First-principles data

AuSn4As3 (R3m) by r²SCAN+rVV10 => electrons per atom (filled shells, As 4s) 1.6, band centre from the Fermi level (filled shells, As 4s) -11.38 eV, electrons per atom (filled shells, As 4p) 3.6, band centre from the Fermi level (filled shells, As 4p) -3.56 eV
Co4Ca2Ge3P (P4mm) by r2SCAN => electrons per atom (filled shells, P 3p) 3.9, band centre from the Fermi level (filled shells, P 3p) -4.61 eV
Ru2AcSi2 (I4/mmm) by r2SCAN => electrons per atom (filled shells, Ac 6d) 2.1, band centre from the Fermi level (filled shells, Ac 6d) -3.16 eV, electrons per atom (filled shells, Ac 5f) 0.5, band centre from the Fermi level (filled shells, Ac 5f) -3.23 eV, electrons per atom (filled shells, Ru 4d) 7.5, band centre from the Fermi level (filled shells, Ru 4d) -2.48 eV
Sn3Fe (Cmce) by r2SCAN => electrons per atom (filled shells, Fe 3d) 6.8, band centre from the Fermi level (filled shells, Fe 3d) -2.53 eV, electrons per atom (filled shells, Sn 5s) 1.5, band centre from the Fermi level (filled shells, Sn 5s) -7.28 eV, electrons per atom (filled shells, Sn 5p) 2.6, band centre from the Fermi level (filled shells, Sn 5p) -3.42 eV
orthorhombic perovskite lutetium cobalt oxide by r²SCAN+U => electrons per atom (filled shells, Lu 5d) 1.2, band centre from the valence band top (filled shells, Lu 5d) -3.34 eV, electrons per atom (filled shells, Lu 4f) 14, band centre from the valence band top (filled shells, Lu 4f) -1.80 eV, electrons per atom (filled shells, Co 3d) 7.2, band centre from the valence band top (filled shells, Co 3d) -2.22 eV
FeUSi (Pnma) by r2SCAN => electrons per atom (filled shells, U 6d) 3.1, band centre from the Fermi level (filled shells, U 6d) -2.97 eV, electrons per atom (filled shells, U 5f) 2.9, band centre from the Fermi level (filled shells, U 5f) -0.79 eV, electrons per atom (filled shells, Fe 3d) 6.8, band centre from the Fermi level (filled shells, Fe 3d) -2.32 eV
VSr2S4 (Pnn2) by r²SCAN+rVV10 => electrons per atom (filled shells, V 3d) 3.7, band centre from the valence band top (filled shells, V 3d) -2.90 eV, electrons per atom (filled shells, S 3p) 5.0, band centre from the valence band top (filled shells, S 3p) -3.04 eV
Mn2NbTi3 (P4/mmm) by r2SCAN => electrons per atom (filled shells, Ti 3d) 2.9, band centre from the Fermi level (filled shells, Ti 3d) -1.64 eV, electrons per atom (filled shells, Nb 4d) 4.5, band centre from the Fermi level (filled shells, Nb 4d) -1.62 eV, electrons per atom (filled shells, Mn 3d) 6.0, band centre from the Fermi level (filled shells, Mn 3d) -1.62 eV